Calculated properties

According to r²SCAN+rVV10, R-3m RbNdO2(10-14) on I222 Ag2BaSnSe4(001) has a work of separation of 0.328 J/m², a shortest distance across of 3.28 Å and an interface dipole of -0.784 eV.
At the r²SCAN+rVV10 level, I41/amd YSi2(001) on F-43m GaN(100) (remark: this method failed a lab check: work of separation) shows a work of separation of 3.53 J/m².
At the r²SCAN+rVV10 level, Ni3S2(10-11) deposited on LiGa(100) shows a work of separation of 1.71 J/m², a shortest distance across of 2.34 Å and a contact potential of 1.00 eV.
At the r²SCAN+rVV10 level, a TiAl(101)/Sc2O3(110) (bixbyite structure) stack (remark: this method failed a lab check: a work of adhesion's change between two substrates) shows a work of separation of 1.62 J/m², a work of adhesion (at most twice the metal's surface energy) of 1.62 J/m² and a contact angle of 102 degrees.